Calculated properties

- Ti2ZrSi2 (space group No. 139): DFT (PBEsol) unit-cell volume 162.9 Å³, number of formula units Z 2, volume per atom 16.29 Å³
- ZnCdGa4O8 (space group No. 12): r2SCAN+D3(BJ)-ATM volume of the conventional unit cell (28 atoms) 301.2 Å³, volume per atom 10.76 Å³
- AsGa3N4 (space group No. 160): PET-OMat-S (machine-learned potential) conventional cell volume (hexagonal axes) 308.2 Å³, number of formula units Z 3
- NbWHfC3 (space group No. 156): DFT (PBEsol) unit cell volume (6 atoms) 83.54 Å³, volume per atom 13.92 Å³